indium gallium chloride InGaCl3 (P21/c) by r²SCAN+rVV10 -> n(In 5s) per atom summed over filled states 1.9, normalized first moment of the occupied In 5s projected density of states about the VBM -1.88 eV, n(In 5p) per atom summed over filled states 0.7, n(Ga 4s) per atom summed over filled states 1.0, normalized first moment of the occupied Ga 4s projected density of states about the VBM -6.74 eV, n(Ga 4p) per atom summed over filled states 1.6
titanium zinc antimonide Ti5ZnSb3 (P63/mcm) by r²SCAN+rVV10 -> mean energy for a set of vacant lattice sites 1.24 eV
La-Pt-Zn-Ga compound La2Pt3ZnGa4 (P-4m2) by DFT-r2SCAN -> spectral width of the hyperbolic regime 0.00 eV, mean imaginary part of the interband dielectric function from 800 to 2500 nm 35
barium gallium molybdenum sulfide BaGa2MoS6 (Pc) by DFT-r2SCAN -> calculated E_gap 0.52 eV
Ti-Ni-Zn-Al compound TiNiZnAl (F-43m) by DFT-r2SCAN (remark: metallic, and in good metals electrons carry most of the heat) -> B/G ratio 2.44, longitudinal speed of sound 6.15 km s⁻¹, v_t 3.16 km s⁻¹, Debye-averaged speed of sound 3.54 km s⁻¹, θ_D 444 K, amorphous limit of the lattice thermal conductivity 1.2 W m⁻¹ K⁻¹
potassium sodium vanadium oxide K2NaVO8 (I-42m) by AM05 (remark: doubtful) -> ⟨ε_∞⟩ 3.018, polarization-averaged long-wavelength refractive index 1.737
Hf-V-Zn compound Hf2VZn (P4/mmm) by DFT-r2SCAN -> electronic density of states at the Fermi level N(E_F) 0.36 per eV per atom
C12H10BrNO (P-1) by r²SCAN+rVV10 -> band-gap shift per unit pressure -103 meV/GPa, calculated derivative of the band gap with respect to ln V 1.13 eV, calculated derivative of the smallest direct gap with respect to ln V 1.13 eV, bulk modulus B 10.9 GPa
barium silver arsenide BaAgAs (P63/mmc), hole carriers by r²SCAN + SOC (remark: The undoped crystal's own electrons and holes change the coefficient by 10 μV/K or more up to 10¹⁸ per cm³ at 600 K and up to 10¹⁹ at 900 K, and the second set's often at heavier doping and lower temperature too. Those values hang on the gap, and on giving electrons and holes the same relaxation time. r2SCAN usually makes a gap too narrow. HSE06 gives these bands a gap of 0.65 eV) -> 900 K Seebeck coefficient when doped to 1e+18 carriers per cubic centimeter 116 uV/K, 900 K Seebeck coefficient when doped to 1e+19 carriers per cubic centimeter 253 uV/K, 900 K Seebeck coefficient when doped to 1e+20 carriers per cubic centimeter 153 uV/K
wurtzite AlN (P63mc), Zr on Al's site next to Zr on Al's site by DFT-HSE06 -> E_bind for (Zr(Al)–Zr(Al))^{+2} from Zr(Al)^{+1} + Zr(Al)^{+1} (positive means attraction) -0.55 eV, E_bind for (Zr(Al)–Zr(Al))^{+1} from Zr(Al)^{0} + Zr(Al)^{+1} (positive means attraction) 0.58 eV, E_bind for (Zr(Al)–Zr(Al))^{0} from Zr(Al)^{0} + Zr(Al)^{0} (positive means attraction) 1.12 eV, E_bind for (Zr(Al)–Zr(Al))^{-1} from Zr(Al)^{-1} + Zr(Al)^{0} (positive means attraction) 1.59 eV, E_bind for (Zr(Al)–Zr(Al))^{-2} from Zr(Al)^{-1} + Zr(Al)^{-1} (positive means attraction) 1.34 eV
Ga4Al3P7 (Imm2), Ge substituting for Ga (site 1 of 2), 1 in 8 by r²SCAN+D3(BJ)-ATM -> substitutional energy 1.86 eV
Ni5O4(AsO4)2 (C2) by r²SCAN+U -> elastic constant C46 4.4 GPa
Rb2BiWO4(PO4) (Ibca) by DFT-r2SCAN -> wavenumber of the highest-lying longitudinal polar phonon 1098 cm-1
Ba2AgRuO6 (Pmmn) by DFT-r2SCAN -> electronic density of states at the Fermi level N(E_F) 0.31 per eV per atom
La2CuAg2 (Amm2) by DFT-r2SCAN -> average Bader volume per La atom 24.2 Å^3, average Bader volume per Cu atom 20.2 Å^3, average Bader volume per Ag atom 27.3 Å^3
VO(OH)2 (C2/c) by DFT-HSE06 -> electronic dielectric constant 3.71, refr. index 1.93, double refraction 0.263, reflectivity below the band gap 0.100, electronic polarizability 5.67 Å³ per formula unit [experimental value: refractive index 1.9 (duttonite, at 589 nm, mineral optical data)]
CuSbTe (C2/m) by r²SCAN+rVV10 -> absorption cross section per unit volume of a small sphere in water from 400 to 700 nm 9.5 μm²/μm³, absorption cross section per unit volume of a small sphere in water from 700 to 1350 nm 1.9 μm²/μm³
GdBi3O4Br4 (P4mm) by r²SCAN+rVV10 -> E(VB) − E(VB−1) in the spin channel of the valence-band maximum 0.00 eV
P4mm PbTiO3(100) on a Fm-3m SrF2(110) substrate by r²SCAN+rVV10 with HSE06 band edges -> valence band discontinuity ΔE_v (positive if higher in PbTiO3) 3.26 eV, conduction band discontinuity ΔE_c (positive if higher in PbTiO3) -2.95 eV
strontium scandium oxide Sr2Sc2O5 (C2/m), point defect Sn(Sc) by r²SCAN, against HSE06's band edges -> defect donor level below the conduction band edge 1.61 eV, E_A − E_V 3.65 eV, min(E_T − E_V, E_C − E_T) for the deepest defect level 1.61 eV, defect emission peak energy 2.18 eV, classical capture barrier 0.95 eV
scandium osmium carbide Sc3OsC3 (Cmcm) by DFT-r2SCAN -> Sc 3d PDOS at E_F (states/eV/Sc atom) 0.64, Os 5d PDOS at E_F (states/eV/Os atom) 0.72, C 2p PDOS at E_F (states/eV/C atom) 0.23
SiGe9 (I-4m2), -1.6% uniaxial strain along [110] by GFN1-xTB (tight binding) (remark: without LO-TO splitting) -> highest Γ-point phonon frequency 315 cm-1
Zr-Nb-Fe compound ZrNbFe (P4/mmm), 1 + 1 superlattice by TPSS -> magnetic moment 0.26 Bohr magnetons per atom
hafnium zirconium gold germanide HfZrAu2Ge4 (P4mm) by DFT-r2SCAN -> lightness in the CIE L*a*b* color space 81, CIELAB a* 1, CIE 1976 b* coordinate 0.00, CIE 1976 a,b chroma 1
CaPdAsO6 (P312) by DFT-r2SCAN -> magnetic moment 0.11 Bohr magnetons per atom
nickel germanide Ni7Ge4 (Imm2), (141) surface, outermost layer NiGe, subsurface NiGe2 and, on the other side, outermost layer NiGe, subsurface 4 Ni by DFT-r2SCAN -> average surface formation energy 1.61 J/m^2, directionally averaged mean tensile surface stress f 1.9 N/m
barium copper tin sulfide Ba2CuSnS5 (Cmc21) by r²SCAN+rVV10 -> Ba 5d PDOS at E_F (states/eV/Ba atom) 0.042, Cu 3d PDOS at E_F (states/eV/Cu atom) 0.78, Sn 5s PDOS at E_F (states/eV/Sn atom) 0.006, Sn 5p PDOS at E_F (states/eV/Sn atom) 0.005, S 3p PDOS at E_F (states/eV/S atom) 0.36
TaW2SnS8 (Imm2), neutral F interstitial, 24-atom cell by rVV10 (remark: doubtful: the cells may differ in a second way, such as a distortion that only some of them made, so their differences needn't come from the stated change) -> density of states N(E) averaged over approximately E_F ± 0.4 eV 0.134 states/eV per atom
Ag5TiS4 (P-1) by r²SCAN+rVV10 -> density 6.21 g/cm3, decomposition energy (negative if stable) 98 meV/atom, cohesive energy 3.73 eV/atom, electronic density of states at the Fermi level N(E_F) 0.24 per eV per atom
Ba2RuZnN (P4/mmm) by r²SCAN+SOC -> ΔE_f -0.33 eV/atom
C10H9NO6 (P-1) by r²SCAN+rVV10 -> calculated E_gap 3.19 eV
cerium hafnium oxide CeHf3O8 (P1), hole carriers by r²SCAN + SOC -> maximum PF/τ at 300 K 10 ×10¹⁰ W/(m K² s), maximum PF/τ at 600 K 23 ×10¹⁰ W/(m K² s), maximum PF/τ at 900 K 28 ×10¹⁰ W/(m K² s)